Simulation summary

ordered Ge$_{0.25}$Si$_{0.75}$O$_2$ in R3m, No. 160 was studied in GGA-PBEsol, where its volume of the unit cell (hexagonal axes) equals 656.4 Å³ and its number of atoms in the cell equals 36.
Within optB88-vdW, Sn2Ge7Si3 in P3m1 is found to have a volume of the unit cell of 301.3 Å³ and a number of atoms in the cell of 12.
Within GGA-PBEsol, CsCu3S2 in C2/m is found to have a volume of the unit cell of 450.6 Å³, a number of atoms in the cell of 24 and a volume per atom of 18.78 Å³.
Within GGA-PBEsol, GeSi3 in Cmcm is found to have a volume of the unit cell of 330.3 Å³, a number of formula units Z of 4 and a volume per atom of 20.64 Å³.